DFT results

## chromium vanadate-III
r²SCAN+U results
volume of the conventional unit cell: 276.5 Å³
number of atoms in the cell: 24

## SiTe2 in P63/mmc
rVV10 results
unit cell volume: 168.1 Å³
number of formula units Z: 2
volume per atom: 28.02 Å³

## SeBr4 in P212121
DFT (LDA) results
unit cell volume: 530.8 Å³
number of formula units Z: 4

## triclinic PbBi6O4(PO4)4 in P-1
DFT-HSE06 results
unit cell volume (Z = 1): 434.0 Å³